First-principles data

compound & space group & case & functional & result & lab value \\
\hline
ordered MgSe0.75Te0.25 & Cm & - & EV93 & calculated direct band gap 2.763 eV & - \\
BeZn4SeTe4 & Imm2 & +0.5% biaxial strain in the (100) plane & HSE & calculated direct band gap 2.341 eV & - \\
thortveitite-type calcium pyroarsenate & C2/m & - & mBEEF & calculated direct band gap 4.313 eV & - \\
GeSe2 (germanium diselenide) & I-42d & biaxially strained by +2.4% in the (001) plane & HSE & calculated direct band gap 2.820 eV; harmonic mean of the directional hole effective masses 0.543 m₀; energy relative to the unstrained structure 1.638 meV per atom; mean in-plane normal stress in the tension-positive convention 0.387 GPa & unstrained GeSe2 (P21/c): band gap = 2.5 eV (crystalline) \\